Simulation summary

With r2SCAN+rVV10, we obtain for La3MoS6 (P2/m) a ρ_calc of 4.95 g cm⁻³, an energy relative to competing phases of 195 meV atom⁻¹ and an atomization energy per atom of 5.65 eV atom⁻¹.
Calculations on Nd7B8C8Te2SeS2 (P1) with r2SCAN+rVV10 yield a ρ_calc of 6.19 g cm⁻³, an energy relative to competing phases of 24 meV atom⁻¹ and a D(EF) of 0.16 per eV per atom.